First-principles data

| formula | symmetry | functional | result |
|---|---|---|---|
| LaGaZrO5 | C2/c | r²SCAN | unit-cell volume 448.0 Å³; number of formula units Z 4 |
| Li8Be4SnGe3 | P-43m | TM | unit-cell volume 198.8 Å³; number of formula units Z 1 |
| EuNiSi3 | I4mm | r²SCAN | unit-cell volume 162.6 Å³; number of atoms in the cell 10; volume per atom 16.26 Å³ |
| AlInSe3 | R3m | rev-vdW-DF2 | unit-cell volume (hexagonal axes, 15 atoms) 376.1 Å³ |
| Sc3GaInN5 | Imm2 | SevenNet-0 (machine-learned potential) | unit-cell volume 230.3 Å³; number of atoms in the cell 20; volume per atom 11.51 Å³ |
| RuCu2 | P-3m1 | r²SCAN | unit-cell volume 37.10 Å³; number of formula units Z 1 |
| Ca2BiF | P21/c | r2SCAN+rVV10 | unit-cell volume 413.9 Å³; number of formula units Z 4 |
| TaV2O6 | P1 | r2SCAN+U | unit-cell volume (Z = 1) 102.8 Å³; volume per atom 11.42 Å³ |
| AlHS2 | Cmc21 | r2SCAN+rVV10 | unit-cell volume (Z = 4) 276.8 Å³ |
| BaTm2ZnO5 | Pnma | r2SCAN+rVV10 | unit-cell volume (36 atoms) 472.7 Å³; volume per atom 13.13 Å³ |
| Pd5Sn2 | P4/mmm | r²SCAN | unit-cell volume (7 atoms) 121.1 Å³ |
| HfNbN | P4/nmm | PET-OMat-S (machine-learned potential) | unit-cell volume 85.45 Å³; number of formula units Z 2 |
| Hf4TaNb3N4 | I4mm | MACE-MPA-0 (machine-learned potential) | unit-cell volume 334.5 Å³; number of formula units Z 2 |
| In3AlP2Sb2 | P3m1 | GGA-PBEsol | unit-cell volume 227.0 Å³; number of atoms in the cell 8 |
| MgCdSi2As4 | I-4 | HSE | unit-cell volume 378.7 Å³; number of atoms in the cell 16 |
| ZnHgSe2 | Cm | HSE | unit-cell volume 418.0 Å³; number of formula units Z 4 |